{"compound": "Tl3PbNi4O14", "space_group": "Pmma", "method": "r²SCAN", "cell volume (44 atoms) [Å³]": 471.7}
{"compound": "Rb4TeSe", "space_group": "P4/mmm", "method": "TM", "cell volume [Å³]": 278.5, "number of formula units Z": 1}
{"compound": "rhombohedral GaInSc2O6", "space_group": "R3", "method": "r²SCAN", "cell volume (hexagonal axes) [Å³]": 343.0, "number of atoms in the cell": 30}
{"compound": "tetragonal NiAu5As", "space_group": "P4/mmm", "method": "r²SCAN", "cell volume [Å³]": 124.1, "number of formula units Z": 1}
{"compound": "trigonal Sn6Cu3AuCo2", "space_group": "P312", "method": "r²SCAN", "cell volume (12 atoms) [Å³]": 223.1, "volume per atom [Å³]": 18.59}
{"compound": "NaH", "space_group": "Fm-3m", "method": "r²SCAN", "cell volume [Å³]": 109.4, "number of atoms in the cell": 8}
{"compound": "ThNI", "space_group": "P4/nmm", "method": "HSE06", "cell volume (Z = 2) [Å³]": 163.7}
{"compound": "tetragonal BiLaLiSb", "space_group": "P4/nmm", "method": "r2SCAN+rVV10", "cell volume (8 atoms) [Å³]": 218.8, "volume per atom [Å³]": 27.35}
{"compound": "Hf3S5Te", "space_group": "P31m", "method": "PET-MAD-S 1.6+D3(BJ) (machine-learned potential)", "cell volume [Å³]": 216.3, "number of atoms in the cell": 9}
{"compound": "tetragonal Bi2NbZr", "space_group": "P4mm", "method": "r2SCAN+D4", "cell volume [Å³]": 105.7, "number of atoms in the cell": 4}
{"compound": "ScB3O6", "space_group": "C2", "method": "HSE06", "cell volume (20 atoms) [Å³]": 231.6}
{"compound": "monoclinic MoTaZr2C4", "space_group": "C2/m", "method": "PBE", "cell volume (Z = 2) [Å³]": 188.9}
{"compound": "rhombohedral LiCuPdLa", "space_group": "R3m", "method": "PBEsol", "cell volume (hexagonal axes) [Å³]": 232.8, "number of formula units Z": 3}
{"compound": "rhombohedral HfCo3Cs2F12", "space_group": "R-3m", "method": "PBE+U", "cell volume (hexagonal axes, Z = 3) [Å³]": 954.7}
{"compound": "rhombohedral AlScLa2O6", "space_group": "R-3", "method": "PBEsol", "cell volume (hexagonal axes, 30 atoms) [Å³]": 355.4}
{"compound": "hexagonal InIrLu", "space_group": "P-62m", "method": "r²SCAN", "cell volume [Å³]": 183.2, "number of formula units Z": 3}